Simulation summary

1. Ba3PbMgUO9(102) [P4/nmm]: r2SCAN surface energy per unit area 1.07 J m⁻²
2. Co3Ni3C [P31m]: PBEsol density ρ 8.78 g/cc, energy above the convex hull of competing phases 130 meV/atom, total density of states (TDOS) at EF 1.27 per eV per atom
3. Cu3OsCl8 [C222]: r2SCAN calculated band gap with SOC 0.00 eV
4. Co2IrBr8 [P-1]: r²SCAN+U+rVV10 heat of formation -0.49 eV per atom
5. h-boron nitride [P63/mmc], N–Al defect pair (NB–AlB): PBE0 (+/2+) thermodynamic transition level above the valence band edge 1.00 eV, (0/+) thermodynamic transition level above the valence band edge 2.63 eV
6. ZnMn3O7 [R-3]: r²SCAN+U CBM effective mass 1.90 m0
7. monoclinic InGa3N4 (010) [wurtzite (11-20)]/hexagonal ZnO (11-20) stack: r²SCAN+rVV10 ideal work of separation 3.34 J m⁻², minimum interfacial distance 1.93 angstrom, interface dipole barrier -0.04 eV
8. Rb2NaTmCl6 [Fm-3m]: r²SCAN+rVV10 highest ν_NQR(Cl) 2.87 MHz
9. Cu2HgSnTe3Se [Cm]: HSE06 with spin–orbit coupling σ3/τ (undoped, 300 K) 0.033 ×10¹⁸ per Ω m s, σ3/τ (undoped, 600 K) 0.46 ×10¹⁸ per Ω m s, σ3/τ (undoped, 900 K) 1.5 ×10¹⁸ per Ω m s
10. CsK3In2Cl6 [C2/m]: r²SCAN+rVV10 shifted to the HSE06 gap direct absorption onset at α = 1 μm⁻¹ 4.33 eV, calculated absorption onset energy minus bandgap 0.09 eV, direct absorption onset at α = 10 μm⁻¹ 4.42 eV, direct absorption coefficient at 589 nm 0.00 per μm, ideal solar conversion efficiency of a 0.5 micron thick PV cell without phonon-assisted absorption 0.0 %
11. Ag2ZnSnTe2S2 [Fmm2]: r²SCAN+rVV10 shear modulus 14.7 GPa, elastic modulus (E) 40.4 GPa, Poisson coefficient 0.38, density ρ 5.57 g/cc, B 53.7 GPa, universal anisotropy 1.2
12. Zn8TeSe7 [F-43m], neutral Te vacancy (VTe), Te-rich regime: r2SCAN ΔEf 3.11 eV
13. B2 TiCo [Pm-3m], (111) surface: r2SCAN (remark: on (111), next to Co and Ti) EFS(NH3 dissociation, adjacent fragments, r²SCAN) -2.30 eV
14. Ca2Rh3Ge [R-3m]: r2SCAN bare Drude plasma energy 4.14 eV, smallest eigenvalue of the unscreened plasma frequency tensor 3.70 eV, lowest volume plasmon energy Ep 10.77 eV, plasmonic figure of merit −ε′/ε″ at 633 nm 0.33, solar absorptance of an opaque sample 38 %, daylight transmittance of a 10 nm film 23 %
15. Sr2Ti4O9F2 [C2/m]: r2SCAN phonon free energy at 50 K 64 meV/atom, phonon free energy at 100 K 63 meV/atom, phonon free energy at 200 K 53 meV/atom, phonon free energy at 298 K 36 meV/atom, phonon free energy at 600 K -54 meV/atom, phonon free energy at 1000 K -228 meV/atom
16. La2O3 glass, interstitial N atom (N_i), site-averaged: HSE06 (remark: this method missed its lab check; a learned potential made the glass) Et − EV, vertical transition -2 → -1 0.71 eV, E_CBM − ε_vert(-2→-1) 4.07 eV, Et − EV, vertical transition -2 → -3 3.68 eV, E_CBM − ε_vert(-2→-3) 1.10 eV, Et − EV, vertical transition -3 → -2 1.32 eV, E_CBM − ε_vert(-3→-2) 3.46 eV
17. Pb2TiO(SeO3)2ClF [P21]: r2SCAN electron Fröhlich coupling constant 8.26, hole Fröhlich coupling constant 6.60, average energy of the polar longitudinal-optic modes 44 meV
18. erbium monosilicide [Cmcm]: r2SCAN ε″ (interband, 3 eV) 15, ε″ (interband, 5 eV) 9.7
19. Al2BP3 [P3m1], +1% [0001] uniaxial strain: PET-OMat-S (machine-learned potential) average lattice thermal conductivity at 300 K 29.52 W/(m·K), in-plane (⊥ c) lattice thermal conductivity at 300 K 28.38 W/(m·K), κph ∥ c at 300 K 31.81 W/(m·K), directionally averaged lattice thermal conductivity at 300 K without isotope scattering 29.62 W/(m·K)
20. Ta2Se9 [C2/c]: HSE06 calculated direct gap Eg^dir 1.17 eV, calculated band gap with SOC 1.10 eV, calculated lowest direct energy gap with spin–orbit effects 1.16 eV
21. Ba4P2O [I4/mmm]: r²SCAN+rVV10 pressure derivative of the band gap -34.7 meV/GPa, calculated slope of Eg versus the natural logarithm of volume 1.62 eV, calculated volume deformation potential of the minimum direct band gap 1.62 eV, B 46.5 GPa
22. Rb2NaAl6F21 [C2]: r2SCAN powder SHG coefficient 0.03 pm/V, maximum SHG coefficient d for parallel pump and harmonic polarizations 0.05 pm/V, Miller coefficient 0.050 pm/V
23. MnGeO4 [Cmmm], (110) surface, ending in O over Mn, from the bulk band edges: r²SCAN+U surface ionization potential 7.96 eV
24. Ga4GeSb2Te [I-42m], C atom occupying a Sb lattice site (CSb), in the growth environment that most promotes this defect: r²SCAN+rVV10 with HSE06 band edges defect formation energy at mid-gap 1.75 eV
25. BeOsSi [I4mm]: HSE06 calculated band gap 1.22 eV
26. Ge4Te9 [Pca21]: r²SCAN+rVV10 Ge 4s PDOS per atom integrated over occupied states 1.4, mean energy of the filled germanium 4s states measured from the valence band edge -9.25 eV, Ge 4p PDOS per atom integrated over occupied states 2.5, Te 5s PDOS per atom integrated over occupied states 1.8, mean energy of the filled tellurium 5s states measured from the valence band edge -10.72 eV, Te 5p PDOS per atom integrated over occupied states 4.1
27. Co2GaTaS6 [I41/amd]: r²SCAN+rVV10 density ρ 5.35 g/cc, energy above the convex hull of competing phases 140 meV/atom, cohesive energy per atom 4.67 eV per atom, total density of states (TDOS) at EF 0.34 per eV per atom
28. Ti4WPd3 [P4/mmm]: r2SCAN width of the hyperbolic region 0.00 eV, avg. Im ε_inter for λ from 800 to 2500 nm 48
29. LaYSb [I4/mmm]: r²SCAN+rVV10 resistivity × MFP, worst axis 60.0 ×10⁻¹⁶ Ω m², transport spin polarization Pt 39 %
30. Sc2Mn4Co3C3 [C2/c]: r2SCAN Sc 3d PDOS per atom integrated over occupied states 1.9, occupied Sc 3d band center relative to the Fermi level -2.77 eV, Mn 3d PDOS per atom integrated over occupied states 5.7, occupied Mn 3d band center relative to the Fermi level -2.83 eV, Co 3d PDOS per atom integrated over occupied states 7.7, occupied Co 3d band center relative to the Fermi level -2.69 eV
31. MnCdS2 [P-4m2], lattice fixed to that of MnCoS2: rev-vdW-DF2 reflectivity R(λ = 589 nm) 29.61 %, n at 589 nm 3.171, imaginary refractive index (589 nm) 0.789, n at 193 nm 2.616, imaginary refractive index (193 nm) 1.845
32. Na2CoSnSe4 [I-4]: PBEsol heat of formation -0.53 eV per atom